Simulation summary

[DFT-r2SCAN] tetragonal intermetallic La2PdAu3Ga4 (#115): bare Drude plasma energy = 4.22 eV, minimum unscreened ħω_p over polarizations = 2.17 eV, lowest bulk plasmon energy = 12.74 eV, Q_LSP (−ε′/ε″) at 633 nm = 0.33, total solar absorptance of an opaque surface = 37 %, luminous transmittance of a 10 nm thick film = 31 %
[PET-OMat-S (machine-learned potential)] orthorhombic tridymite (SiO2) (#20), shear strain of +1.8% between the [001] and [100] directions: strain energy per atom = 0.371 meV/atom, τ = 0.419 GPa
[DFT-r2SCAN] orthorhombic Ni2LaAsN (#63), neutral missing As atom, As-rich conditions: unrelaxed formation energy E_f = 3.41 eV, net magnetic moment change Δμ = 0.0 μ_B
[r²SCAN+rVV10] monoclinic Y5Se5S2 (#12): reflection dip wavelength λ_dip = 720 nm, R_min at the reflectivity dip = 14 %